{"compound": "rock salt InN", "space_group": "Fm-3m", "method": "rVV10", "unit-cell volume [Å³]": 105.8, "number of formula units Z": 4}
{"compound": "HfTaNbC3", "space_group": "P3m1", "method": "r²SCAN", "unit-cell volume [Å³]": 69.47, "number of formula units Z": 1}
{"compound": "Co4InBi", "space_group": "P-6m2", "method": "GGA-PBEsol", "unit-cell volume (6 atoms) [Å³]": 83.89}
{"compound": "BaBe2B2N4", "space_group": "Amm2", "method": "r²SCAN", "unit-cell volume [Å³]": 250.9, "number of formula units Z": 2}
{"compound": "RbThTe2Br", "space_group": "P21/m", "method": "r²SCAN+rVV10", "unit-cell volume [Å³]": 413.9, "number of atoms in the cell": 10}
{"compound": "TiZnSi", "space_group": "Cmcm", "method": "HSE", "unit-cell volume (Z = 4) [Å³]": 180.3, "volume per atom [Å³]": 15.03}
{"compound": "Mn2TiO6", "space_group": "P-31m", "method": "r²SCAN", "unit-cell volume [Å³]": 84.96, "number of formula units Z": 1}
{"compound": "PbHfSi2O8", "space_group": "Imm2", "method": "r²SCAN", "unit-cell volume (Z = 2) [Å³]": 251.3}
{"compound": "MgAl", "space_group": "R-3m", "method": "GGA-PBE", "unit-cell volume (hexagonal axes) [Å³]": 116.8, "number of atoms in the cell": 6}
{"compound": "NaTaAs2", "space_group": "I-42d", "method": "r²SCAN", "unit-cell volume (16 atoms) [Å³]": 469.0}
{"compound": "Tl2Ti2O7", "space_group": "P43212", "method": "r²SCAN", "unit-cell volume [Å³]": 527.6, "number of atoms in the cell": 44, "volume per atom [Å³]": 11.99}
{"compound": "TaSnS2Se2", "space_group": "P-1", "method": "HSE06+D3(BJ)", "unit-cell volume (6 atoms) [Å³]": 132.8}